{"compound": "In₇PAs₆", "space_group": "R3", "method": "GFN1-xTB (tight binding)", "cell volume (hexagonal axes, Z = 3) [Å³]": 1170}
{"compound": "RhCuSbAs", "space_group": "P3m1", "method": "GGA-PBEsol", "cell volume [Å³]": 69.82, "number of atoms in the cell": 4}
{"compound": "Mg₃Sn", "space_group": "Pm3̄m", "method": "PW91", "cell volume (4 atoms) [Å³]": 90.62}
{"compound": "Sn₄ZrS₁₀", "space_group": "P3̄m1", "method": "rev-vdW-DF2", "cell volume (Z = 1) [Å³]": 343.1}
{"compound": "ZrCrIr₆", "space_group": "P4/mmm", "method": "DFT-LDA", "cell volume [Å³]": 112.9, "number of atoms in the cell": 8}
{"compound": "Ag₂CdSiSe₄", "space_group": "I4̄", "method": "r²SCAN+rVV10", "cell volume [Å³]": 405.1, "number of formula units Z": 2}
{"compound": "Ca₂P", "space_group": "Pnnm", "method": "HSE12s", "cell volume [Å³]": 194.2, "number of formula units Z": 2}
{"compound": "Sr₄Ga₆O₁₂Te", "space_group": "I4̄3m", "method": "MACE-MPA-0 (machine-learned potential)", "cell volume [Å³]": 922.5, "number of atoms in the cell": 46}
{"compound": "CeFe₂Ge₂", "space_group": "I4/mmm", "method": "r²SCAN", "cell volume [Å³]": 176.0, "number of atoms in the cell": 10, "volume per atom [Å³]": 17.60}
{"compound": "ZnHgTi₂O₆", "space_group": "R3", "method": "BLYP", "cell volume (hexagonal axes) [Å³]": 362.7, "number of formula units Z": 3}
{"compound": "MgSiO3", "space_group": "Pbca", "method": "r²SCAN", "cell volume [Å³]": 832.0, "number of formula units Z": 16, "volume per atom [Å³]": 10.40}
{"compound": "ordered Ta₀.₅Nb₀.₅AsP", "space_group": "P1̄", "method": "LC-ωPBE", "cell volume (12 atoms) [Å³]": 195.9}
{"compound": "TaW3Si8", "space_group": "Cmmm", "method": "PET-OMAD-S (machine-learned potential)", "cell volume (Z = 2) [Å³]": 326.8}
{"compound": "CrGaNb₂O₈", "space_group": "C2/m", "method": "SevenNet-0 (machine-learned potential)", "cell volume (24 atoms) [Å³]": 319.7}
{"compound": "ZnVO₃", "space_group": "P1̄", "method": "r²SCAN", "cell volume [Å³]": 211.4, "number of atoms in the cell": 20}
{"compound": "HfAs2O7", "space_group": "P21", "method": "r²SCAN", "cell volume (20 atoms) [Å³]": 323.4, "volume per atom [Å³]": 16.17}